Simulation summary

Ra2MnSiO6 (P-3m1) | r²SCAN+U | volume: 14.2 Å3/atom
titanyl hydroxide (#38) | r²SCAN+D4 | volume: 8.6 Å3/atom
SrCaTi2O6 (strontium calcium titanium oxide) (#146), treated as non-magnetic | r²SCAN+rVV10 | computed Eg (direct): 2.96 eV
NbSe2Br2 (C2/m) | r²SCAN+rVV10 | formation energy: -0.90 eV per atom
AsHf3Se3 (#176) | DFT (r2SCAN) | crystal density: 8.10 g/cm^3 | decomposition energy (negative if stable): 35 meV per atom | atomisation energy per atom: 5.56 eV per atom | DOS(EF): 0.55 per eV per atom
RaLuCuSe3 (radium lutetium copper selenide) (#11) | DFT (r2SCAN) | magnetization M: 0.00 Bohr magnetons per atom
MgCdCl4 (C2/m), sheet, 1 layer | PBE+D3(BJ) | energy of cleavage: 0.19 J/m²
TiMoS4 (titanium molybdenum sulfide) (#187), lattice parameters set to MoWS4 values | LDA (VWN) (remark: doubtful) | electronic DOS in a window of about ±0.2 eV centered on the Fermi energy: 0.160 states/eV per atom
Pt2InS3 (platinum indium sulfide) (#166) | DFT (r2SCAN) | formation energy: -0.50 eV per atom
orthorhombic lithium gallium sulfide | r²SCAN+rVV10 | crystal density: 2.95 g/cm^3 | decomposition energy (negative if stable): -97 meV per atom | atomisation energy per atom: 3.89 eV per atom; vs observed: density = 2.94 g/cm³ (calculated X-ray density)
Na2CrMoO4 (sodium chromium molybdenum oxide) (#166) | r²SCAN+U | computed Eg (direct): 2.57 eV
perovskite KVF3 (Pm-3m) | r²SCAN+rVV10 | highest magnetic moment on any atom: 2.22 μ_B | μ_0M_s: 0.00 T | E(lowest non-FM order) − E(FM): -51 meV per magnetic atom
Zr4NiCu (I422) | DFT (r2SCAN) | volume: 18.6 Å3/atom
ReOs3 intermetallic (#194) | PBEsol with the coupling to phonons | Sommerfeld coefficient: 6.72 mJ/(mol K²)
BaHf2S4 (barium hafnium sulfide) (#10) | r²SCAN+rVV10, from the Fermi surface | average Drude plasma frequency: 3.68 eV
AsORh (#198) | r²SCAN+rVV10 | formation energy: -0.97 eV per atom
Cs2NaO8TlW2 (#164) | hybrid DFT (HSE06) | magnetization M: 0.00 Bohr magnetons per atom
LiMnVF6 (lithium manganese vanadium fluoride) (#163) | DFT (PBE) | formation energy: -2.71 eV per atom
Li2BeCl4 (lithium beryllium chloride) (#40) | DFT (PBE) | computed energy gap: 5.31 eV
LiPbLaSe3 (lithium lead lanthanum selenide) (#44) | r²SCAN+rVV10 | magnetization M: 0.00 Bohr magnetons per atom
Mn3NiC (manganese nickel carbide) (#221) | DFT (r2SCAN) | formation energy: -0.03 eV per atom
half-Heusler TaFeSb (F-43m) | WC | elastic constant C44: 80.53 GPa | ν_VRH: 0.286 | aggregate compressional wave velocity VP: 5.217 km/s | isotropic aggregate VS: 2.857 km/s | elastic-constant Debye temperature TD: 368.4 K
ZrVC2 (R3m) | DFT (PBEsol) | bulk modulus B0: 179 GPa
cubic dimagnesium stannide, pressure: 1.5 GPa | DFT-LDA | electronic DOS in a window of about ±0.2 eV centered on the Fermi energy: 0.066 states/eV per atom